When a (110)-oriented surface of tetragonal RuNi4Al5 (space group P4/mmm, no. 123) (6.2 Å slab) is calculated with GAM, the work function is 4.63 eV.
We ran r2SCAN with HSE06 band edges on Al replacing Mg in monoclinic CaMgSi2O6 (space group C2/c, no. 15) (under the most favorable growth conditions for the defect) and found that its formation energy with Fermi level at valence band top (charge +1) is -3.89 eV and its formation energy with Fermi level at valence band top (charge -1) is 6.92 eV.
When CrB-type ZrAl (space group Cmcm) is calculated with r2SCAN, the resistivity times mean free path along worst axis is 22.2 ×10⁻¹⁶ Ω m².
When a Ti antisite on the Pb site in monoclinic PbTi3O7 (space group P21/m, no. 11) is calculated with r2SCAN with HSE06 band edges (remark: further charges may be stable), the zero phonon line (hole capture at charge +1) is 2.86 eV, the relaxation energy (hole capture at charge +1) is 0.96 eV, the mean phonon energy (hole capture at charge +1) is 71 meV, the lower bound on the Huang Rhys factor (hole capture at charge +1) is 13.5, the classical barrier to nonradiative capture (hole capture at charge +1) is 0.94 eV and the emission peak if radiative (hole capture at charge +1) is 1.90 eV.